We ran HSE06 hybrid DFT on Ag vacancy in AgZnGaS3 (space group Cm) (remark: further charges may be stable) and found that its transition level above valence band (+1/-1) is 0.10 eV and its transition level below conduction band (+1/-1) is 1.83 eV.
When Dy on Cu's site in CuGa2AsSe2 (space group I-4m2) is calculated with r2SCAN with HSE06 band edges (remark: further charges may be stable; 4f levels left out), the transition level above valence band (+2/+1) is 0.85 eV, the transition level below conduction band (+2/+1) is 0.03 eV, the transition level above valence band (+1/0) is 0.88 eV and the transition level below conduction band (+1/0) is 0.01 eV.
We ran DD-RSH-CAM on a Li dopant on a Mg site in MgBi2O4 (space group C2/m, no. 12) and found that its transition level above valence band (+1/-1) is 1.07 eV and its transition level below conduction band (+1/-1) is 2.99 eV.
When a N dopant on a S site in lapieite (NiCuSbS3) (site 4a: 0.21 0.13 0.91) is calculated with r2SCAN with HSE06 band edges, the transition level above valence band (+1/-1) is 0.16 eV and the transition level below conduction band (+1/-1) is 1.27 eV.